DFT results

* 1T-Gd₂CCl₂: r2SCAN+rVV10 maximum sphere-projected spin moment 6.96 μ_B